Simulation summary

GdReH9 [#194] | r2SCAN | cell volume V (Z = 2) 171.4 Å³
Ni2Ge [P4/nmm] | PET-OMat-S (machine-learned potential) | cell volume V 74.64 Å³ | number of formula units Z 2
WPtAg [#129] | HSEsol | cell volume V 93.38 Å³ | number of formula units Z 2 | volume per atom 15.56 Å³
Na2LiAu3C6 [R32] | BEEF-vdW | cell volume V (hexagonal axes, 36 atoms) 733.7 Å³